Calculations on CdTaNi2 [P4/mmm] with PET-OMat-S (machine-learned potential) yield a unit cell volume of 60.85 Å³ and a number of atoms in the cell of 4.

With r²SCAN+rVV10, we obtain for PaOBrF2 [C2/m] a unit cell volume of 425.0 Å³ and a number of formula units Z of 4.